DFT results

According to HSE06+D3, C4H8N2O2Se (P-1) has a theoretical minimum vertical band gap of 3.512 eV and a hole effective mass (harmonic mean over directions) of 3.868 m_e.